DFT results

According to DFT-LDA, Sn2CSe6 (space group C222) (remark: doubtful: it relaxed to a cell whose proportions differ from the given one's by over 8%) has a unit cell volume (Z = 2) of 578.4 Å³.
At the DFT (r2SCAN) level, LiRh(CO3)2 (space group R-3) shows a unit cell volume (hexagonal axes, 30 atoms) of 273.6 Å³ and a volume per atom of 9.120 Å³.
At the DFT (r2SCAN) level, TiTa2O6 (space group C2/m) shows a volume of the conventional unit cell of 413.3 Å³ and a number of atoms in the cell of 36.
According to r2SCAN+rVV10, BaCaSi (space group P4/nmm) has a conventional cell volume (Z = 2) of 199.8 Å³.
At the rVV10 level, Zr2TaSe5Te (space group Cm) shows a cell volume of 465.4 Å³ and a number of atoms in the cell of 18.
According to HSE06+D3(BJ), TaRe3S4Se4 (space group P3m1) (remark: doubtful) has a unit cell volume (Z = 1) of 219.2 Å³.
At the DFT-LDA level, SnGe2SiO8 (space group Pmmm) shows a cell volume V of 116.1 Å³, a number of formula units Z of 1 and a volume per atom of 9.674 Å³.
According to SevenNet-0+D3(BJ) (machine-learned potential), CsGeCl3 (space group R3m) has a unit cell volume (hexagonal axes) of 455.0 Å³, a number of formula units Z of 3 and a volume per atom of 30.33 Å³.
According to SevenNet-l3i5 (machine-learned potential), ordered Cs3OI0.5Cl0.5 (space group P-6m2) has a cell volume V of 412.9 Å³, a number of atoms in the cell of 10 and a volume per atom of 41.29 Å³.
According to DFT (r2SCAN), Zr3B4 (space group Immm) has a unit-cell volume (14 atoms) of 169.8 Å³.
At the r2SCAN+U level, CaFe11O16 (space group C222) shows a unit-cell volume (Z = 2) of 630.6 Å³.
According to PET-MAD-S 1.6 (machine-learned potential), Lu3Se2S (space group Immm) has a unit cell volume (Z = 2) of 255.1 Å³.
At the rigid-ion Morse (force field) level, Zn2SnO4 (space group Pbam) shows a volume of the conventional unit cell of 158.9 Å³ and a number of formula units Z of 2.
According to r2SCAN+U, CuO (space group C2/c) has a cell volume of 635.5 Å³, a number of formula units Z of 32 and a volume per atom of 9.930 Å³.
According to DFT (PBEsol), Cu2CdSnSe4 (space group Amm2) has a conventional cell volume (Z = 2) of 387.1 Å³.
According to DFT (r2SCAN), TaFe6P4 (space group P-6m2) has a unit-cell volume of 128.0 Å³, a number of formula units Z of 1 and a volume per atom of 11.64 Å³.
At the r2SCAN+U level, CaFeO3 (space group R-3c) shows a cell volume (hexagonal axes) of 321.6 Å³ and a number of atoms in the cell of 30.
According to optB88-vdW, h-BN (space group P63/mmc) has a conventional cell volume (4 atoms) of 36.23 Å³.
At the DFT (r2SCAN) level, LaGd3V4O16 (space group C222) shows a unit cell volume of 677.3 Å³ and a number of formula units Z of 2.
According to LDA+SOC, HgBe3Te4 (space group Amm2) has a volume of the conventional unit cell of 387.7 Å³ and a number of formula units Z of 2.
At the PET-OMAD-S (machine-learned potential) level, ordered Mg0.75Hg0.25S (space group P-43m) shows a conventional cell volume (8 atoms) of 185.1 Å³.
According to DFT (r2SCAN), Rh2In3 (space group P-3m1) has a volume of the unit cell (Z = 1) of 95.80 Å³ and a volume per atom of 19.16 Å³.
At the MACE-MPA-0 (machine-learned potential) level, ScCu2 (space group P6/mmm) shows a unit-cell volume (Z = 1) of 47.86 Å³.
According to DFT-LDA, CaAl2C2 (space group P-3m1) has a unit cell volume of 62.65 Å³ and a number of formula units Z of 1.
At the SevenNet-0+D3(BJ) (machine-learned potential) level, HfGe2SiO8 (space group C2/m) shows a conventional cell volume (Z = 2) of 235.2 Å³.
According to DFT (r2SCAN), K2AlF5 (space group P4/mmm) has a volume of the conventional unit cell of 127.8 Å³ and a number of atoms in the cell of 8.
According to PBE+U, GdFe12B6 (space group R-3m) has a cell volume (hexagonal axes) of 588.2 Å³ and a number of formula units Z of 3.
At the DFT (r2SCAN) level, magnesite (MgCO3) (space group R-3c) shows a conventional cell volume (hexagonal axes) of 276.6 Å³ and a number of formula units Z of 6.
According to r2SCAN+rVV10, Cu3ZnTe4 (space group Cm) has a unit cell volume of 397.0 Å³ and a number of atoms in the cell of 16.
At the DFT (r2SCAN) level, Ca2Mg(CO3)3 (space group C2221) shows a cell volume (Z = 4) of 697.2 Å³.
At the DFT (PBEsol) level, CrRuPt4 (space group Pmmm) shows a unit-cell volume of 85.44 Å³ and a number of formula units Z of 1.
According to MACE-MPA-0 (machine-learned potential), CaGe4O9 (space group C2) has a cell volume of 352.4 Å³ and a number of formula units Z of 2.